Q: What does r2SCAN give for Y3Ru2Ge2 (No. 57)?
A: The Vzz at the Ru nucleus is 15.6 ×10²¹ V/m², the Ru-site field-gradient asymmetry parameter is 0.56, the abs(CQ) for Ru is 174 MHz and the highest Ru NQR frequency is 49.5 MHz.

Q: What does r2SCAN give for ZnSnF6 (No. 148)?
A: The Vzz at the Zn nucleus is -0.59 ×10²¹ V/m², the Zn-site field-gradient asymmetry parameter is 0.00, the abs(CQ) for Zn is 1.73 MHz, the highest Zn NQR frequency is 0.519 MHz, the Vzz at the Sn nucleus is -0.89 ×10²¹ V/m² and the Sn-site field-gradient asymmetry parameter is 0.00.

Task: estimate the r2SCAN result for Ca2CuAu (No. 11).
Answer: Vzz at the Cu nucleus -3.38 ×10²¹ V/m², Cu-site field-gradient asymmetry parameter 0.91, abs(CQ) for Cu 18.0 MHz and highest Cu NQR frequency 10.2 MHz

Q: What does r2SCAN give for Ca2YSnO (No. 123)?
A: The Vzz at the Ca nucleus is -2.58 ×10²¹ V/m², the Ca-site field-gradient asymmetry parameter is 0.53, the abs(CQ) for Ca is 2.55 MHz, the highest Ca NQR frequency is 0.530 MHz, the Vzz at the Y nucleus is -6.99 ×10²¹ V/m² and the Y-site field-gradient asymmetry parameter is 0.00.